Calculated properties

| Crystal | Symmetry | Case | Method | net spin moment [μB per atom] |
|---|---|---|---|---|
| Hf2VS2Se4 | Cm | +2% biaxial strain in the (001) plane | HSE06+D3(BJ) | 0.11 |